DFT results

Within r²SCAN, trigonal MgLaNi2Ge2 (magnesium lanthanum nickel germanide) (P-3m1) is found to have a volume of the conventional unit cell of 105.9 Å³, a number of formula units Z of 1 and a volume per atom of 17.65 Å³.
orthorhombic Tl2Cu2SnS4 (thallium copper tin sulfide) (Ibam) was studied in GGA-PBEsol, where its volume of the conventional unit cell equals 789.1 Å³ and its number of atoms in the cell equals 36.
Within r²SCAN, CuNbO3 (R3c) is found to have a volume of the conventional unit cell (hexagonal axes) of 332.7 Å³ and a number of atoms in the cell of 30.
tetragonal Ti-Nb-Ru compound TiNb4Ru5 (P4/mmm) was studied in GGA-PBEsol, where its volume of the conventional unit cell (10 atoms) equals 151.6 Å³.
Within vdW-DF2, wolframite indium tantalate (P2/c) is found to have a volume of the conventional unit cell (12 atoms) of 156.6 Å³ and a volume per atom of 13.05 Å³.
Within HSE06+D3, Ag2HfCl6 (P-31m) is found to have a volume of the conventional unit cell of 236.4 Å³, a number of atoms in the cell of 9 and a volume per atom of 26.26 Å³.
tetragonal Zr-Cr-Zn compound Zr2CrZn (P4/mmm) was studied in r²SCAN, where its volume of the conventional unit cell equals 73.60 Å³ and its number of atoms in the cell equals 4.
orthorhombic Ba4ClS3 (Cmmm) was studied in r²SCAN, where its volume of the conventional unit cell (Z = 2) equals 522.1 Å³.
monoclinic Y5InN6 (yttrium indium nitride) (P2/m) was studied in GGA-PBEsol, where its volume of the conventional unit cell (Z = 1) equals 168.5 Å³.
MnFeAl4 (P4/mmm) was studied in r²SCAN, where its volume of the conventional unit cell equals 79.98 Å³ and its number of atoms in the cell equals 6.
orthorhombic TlIn2GaTe4 (thallium indium gallium telluride) (I222) was studied in r²SCAN, where its volume of the conventional unit cell equals 521.4 Å³, its number of formula units Z equals 2 and its volume per atom equals 32.59 Å³.
Within GGA-PBE, orthorhombic AsBiCd5P2Zn (Amm2) is found to have a volume of the conventional unit cell (20 atoms) of 538.8 Å³ and a volume per atom of 26.94 Å³.